First-principles data

Q: What does HSE06 give for BeCd3S2Se2 [R3m]?
A: The calculated smallest valence-to-conduction band gap at the same k-point is 1.835 eV.

Q: What does AM05 give for NaMg2AlS4 [I-42m] (+2.4% biaxial strain in the (100) plane)?
A: The calculated smallest valence-to-conduction band gap at the same k-point is 3.341 eV.

Q: What does r2SCAN-L give for Pb₂SnS₂Te [P3̄m1] (pressure: 6 GPa) (remark: doubtful: the gap is so narrow that the bands may be crossed or inverted)?
A: The calculated smallest valence-to-conduction band gap at the same k-point is 0.122 eV.

Q: What does HSE06 give for KSrSb [P6₃/mmc]?
A: The calculated smallest valence-to-conduction band gap at the same k-point is 1.054 eV.

Q: What does HSE06 give for MgHgZn₃S₅ [R3m] (keeping the CdHgZn₃S₅ lattice)?
A: The calculated smallest valence-to-conduction band gap at the same k-point is 1.925 eV.

Q: What does r²SCAN give for Cd₂HgTe₃ [Imm2]?
A: The calculated smallest valence-to-conduction band gap at the same k-point is 0.575 eV.

Task: estimate the HSE06+D3(BJ) result for Hf3SSe5 [P3m1] (at 2 GPa).
Answer: calculated smallest valence-to-conduction band gap at the same k-point 1.991 eV

Q: What does r2SCAN0 give for CuCdGaS₃ [Cm] (keeping the CuCdAlS₃ lattice)?
A: The calculated smallest valence-to-conduction band gap at the same k-point is 2.368 eV.

Q: What does HSE12 give for Ge₂SnSiO₈ [Pmmm]?
A: The calculated smallest valence-to-conduction band gap at the same k-point is 4.128 eV.

Task: estimate the HSE06 result for HgZn₃SeTe₃ [Amm2].
Answer: calculated smallest valence-to-conduction band gap at the same k-point 0.916 eV

Task: estimate the M05-2X result for orthorhombic molybdenum hexafluoride.
Answer: calculated smallest valence-to-conduction band gap at the same k-point 9.644 eV

Q: What does B3PW91 give for Hg₃Zn₃S₄Se₂ [P3m1]?
A: The calculated smallest valence-to-conduction band gap at the same k-point is 1.053 eV.